Simulation summary

With r2SCAN, we obtain for CaK4Te4Zn in I222 a unit cell volume (20 atoms) of 779.8 Å³.
With r2SCAN+rVV10, we obtain for AuPbSn in P63mc a unit cell volume (6 atoms) of 161.8 Å³.
Calculations on NaTe6Zr3 in P-3m1 with r2SCAN+rVV10 yield a unit cell volume (10 atoms) of 296.2 Å³.
With LDA, we obtain for O2Sn in P3121 a unit cell volume of 132.0 Å³, a number of atoms in the cell of 9 and a volume per atom of 14.67 Å³.
With PET-OMAD-S (machine-learned potential), we obtain for Cu in Fm-3m a unit cell volume of 45.28 Å³ and a number of atoms in the cell of 4.
Calculations on diamond cubic Si in Fd-3m with SCC-DFTB (tight binding) yield a unit cell volume of 162.7 Å³, a number of atoms in the cell of 8 and a volume per atom of 20.34 Å³.
Calculations on Al3Pt2 in P-3m1 with PBEsol yield a unit cell volume (Z = 1) of 79.35 Å³ and a volume per atom of 15.87 Å³.
Calculations on AlP in Pa-3 with GFN1-xTB (tight binding) yield a unit cell volume (16 atoms) of 318.5 Å³.
Calculations on BaC2 in I4/mcm with r2SCAN yield a unit cell volume (Z = 4) of 239.3 Å³.
With r2SCAN, we obtain for NSnTi2 in P63/mmc a unit cell volume of 115.9 Å³, a number of atoms in the cell of 8 and a volume per atom of 14.49 Å³.
Calculations on C10H18Br2N4S2Sn in P-1 with PET-MAD-S 1.6+D3(BJ) (machine-learned potential) yield a unit cell volume of 419.2 Å³, a number of formula units Z of 1 and a volume per atom of 11.33 Å³.
Calculations on Si3GeS4Se4 in Imm2 with SevenNet-l3i5+D3(BJ) (machine-learned potential) (remark: doubtful: it relaxed to a cell whose proportions differ from the given one's by over 8%) yield a unit cell volume of 601.1 Å³ and a number of formula units Z of 2.
Calculations on HfW3B4 in Pmm2 with GAM yield a unit cell volume of 84.43 Å³, a number of formula units Z of 1 and a volume per atom of 10.55 Å³.
Calculations on chalcopyrite AgInSe2 in I-42d with AM05 yield a unit cell volume (Z = 4) of 441.3 Å³.
With HSE06, we obtain for AsNa2PRb4 in P-6m2 a unit cell volume of 282.3 Å³ and a number of formula units Z of 1.
Calculations on Ba2Br3H3O3Sr in R3 with LDA yield a unit cell volume (hexagonal axes) of 696.1 Å³ and a number of atoms in the cell of 36.
With r2SCAN+D4, we obtain for CdN2Si in I-42d a unit cell volume (16 atoms) of 186.6 Å³.
With SevenNet-l3i5 (machine-learned potential), we obtain for rock-salt SbSc a unit cell volume of 204.7 Å³, a number of formula units Z of 4 and a volume per atom of 25.58 Å³.
Calculations on AgLi3Pu2S6 in C2/m with r2SCAN yield a unit cell volume of 481.7 Å³ and a number of atoms in the cell of 24.
With HISS, we obtain for Cu2Lu2PbSe6Sr in Amm2 a unit cell volume of 569.1 Å³ and a number of formula units Z of 2.
With PBE0, we obtain for zinc-blende GaSb a unit cell volume (8 atoms) of 230.5 Å³.
Calculations on ZnNbF6 in R-3 with r2SCANh yield a unit cell volume (hexagonal axes, Z = 3) of 331.9 Å³ and a volume per atom of 13.83 Å³.
With r2SCAN, we obtain for Au2Cu4Y3 in C2/m a unit cell volume of 348.8 Å³ and a number of atoms in the cell of 18.
With PBE0, we obtain for HfO2 in Pc a unit cell volume (Z = 8) of 270.7 Å³ and a volume per atom of 11.28 Å³.